Simulation summary

formula  symmetry  system  theory  result
intermetallic Ag6Cd2Sn  P-1  -  r2SCAN+rVV10  G-modulus 27 GPa; elastic modulus (E) 75 GPa
ordered InAs0.25P0.75  Amm2  -  r2SCAN  clamped-ion permittivity ε_∞ computed with the r2SCAN functional 10.26
intermetallic Ca2MgPd4Ga3  P-4m2  -  r2SCAN  interband contribution to ε_2 at 3 eV 5.5; interband contribution to ε_2 at 5 eV 4.9
indium oxide chloride (InOCl)  Pmmn  at 600 K  r2SCAN+rVV10  cubic anharmonic force as a percentage of the harmonic force at classical thermal displacements 24; percent of heat-carrying phonon scattering due to four-phonon processes 26; coherences' conductivity κ_C as a percentage of total lattice thermal conductivity 4
Ba4SrO5  I4/m  -  r2SCAN shifted to the HSE06 gap  long-wavelength index of refraction 1.91; ion-clamped dielectric constant 3.64; real refractive index (589 nm) 1.95; birefringence Δn at long wavelengths 0.003; birefringence value (Δn) at λ = 589 nm 0.003; Abbe no. 28
Bi(SO4)F  C2/m  holes  r2SCAN+SOC  peak thermoelectric power factor per relaxation time at 300 K 17 ×10¹⁰ W/(m K² s); peak thermoelectric power factor per relaxation time at 600 K 22 ×10¹⁰ W/(m K² s); peak thermoelectric power factor per relaxation time at 900 K 22 ×10¹⁰ W/(m K² s)
Ag2Ni(BO3)2  C2/m  -  r2SCAN+U  slope of E_g versus pressure -44.9 meV/GPa; computed ∂E_g/∂(ln V) 3.81 eV; computed a_V (lowest direct gap) 3.84 eV; d ln M/d ln V 0.18; bulk modulus B 85.0 GPa
Ti2FeSb (titanium iron antimonide)  P21/m  -  r2SCAN  E_f -0.30 eV atom⁻¹
beryllium monosulfide (BeS)  P63mc  at 300 K  r2SCAN  cubic anharmonic force as a percentage of the harmonic force at classical thermal displacements 15; percent of heat-carrying phonon scattering due to four-phonon processes 5; coherences' conductivity κ_C as a percentage of total lattice thermal conductivity 2
ZrAsSe  Immm  -  r2SCAN  DOS(E_F) 0.13 per eV per atom
La2(C3H2O6)3·6H2O  R32  -  r2SCAN+rVV10  C 2p orbital occupancy per atom 1.8; carbon 2p band centre (filled states only, valence band top at zero) -6.04 eV; O 2p orbital occupancy per atom 4.7; oxygen 2p band centre (filled states only, valence band top at zero) -3.49 eV
LaYInZn  F-43m  -  PBEsol  lowest zone-center optical phonon frequency (negative if imaginary) 91.13 1/cm
CuH4WNTe4  I-4  -  MACE-MPA-0+D3(BJ) (machine-learned potential)  E_f -0.15 eV atom⁻¹
NaMn3Cl8 (sodium manganese chloride)  C2/m  -  r2SCAN+U+rVV10  E_f -1.56 eV atom⁻¹
CaMg30MnO32  P4/mmm  -  HSE06  computed E_g 3.78 eV
C3H6Cl4CuN2O  P21/c  -  r2SCAN+rVV10  average Bader volume per Cu atom 10.6 Å3; average Bader volume per C atom 9.1 Å3; average Bader volume per O atom 15.8 Å3; average Bader volume per N atom 13.1 Å3; average Bader volume per H atom 3.3 Å3; average Bader volume per Cl atom 29.5 Å3
BaYbCdSb2  Cmc21  -  r2SCAN+rVV10  occupied Cd 4d band center relative to the Fermi level -9.66 eV; Sb 5s orbital occupancy per atom 1.6; occupied Sb 5s band center relative to the Fermi level -9.57 eV; Sb 5p orbital occupancy per atom 4.4; occupied Sb 5p band center relative to the Fermi level -2.57 eV
Tl2SeS4  C2/m  -  r2SCAN+rVV10  energy above hull (E_hull) 31 meV/atom; cohesive energy 2.99 eV atom⁻¹; density ρ 5.89 g/cm3; spin-orbit-corrected formation energy per atom -0.132 eV atom⁻¹
Ba3SrZn4O8 (barium strontium zinc oxide)  Pm  -  r2SCAN  E_f -2.26 eV atom⁻¹
Zr2Pd2AlSb (zirconium palladium aluminum antimonide)  I-42d  -  r2SCAN  NN Zr–Pd separation 2.66 angstrom; NN Pd–Al separation 2.69 angstrom; NN Pd–Sb separation 2.75 angstrom
Na2WF7 (sodium tungsten fluoride)  C2/c  -  HSE06  computed direct band gap 2.06 eV
CrNiB  C2/m  -  r2SCAN  maximum sphere-projected spin moment 1.91 μB
CrTi3Sn2(PO4)6  R3  -  HSE06  highest Cr on-site moment magnitude within atom-centered spheres 2.42 μB; highest Ti on-site moment magnitude within atom-centered spheres 0.72 μB
Sr2GaTcO6 (strontium gallium technetium oxide)  Fm-3m  -  r2SCAN  NN Tc–O separation 1.95 angstrom; NN Ga–O separation 1.96 angstrom; NN Sr–O separation 2.76 angstrom